DFT results

## Cs3SiF7 (P4/mbm)
HSE06 results
calculated direct band gap: 7.89 eV
calculated E_gap with SO coupling: 7.88 eV

## HfNbZnIn (P4mm)
HSE06 results
wavenumber of the lowest-lying optical phonon at the Brillouin zone centre (negative if imaginary): 93.50 cm-1